- Mn3Pt (space group P4mm): PBEsol (remark: not the ground state) net moment 0.00 μB/formula unit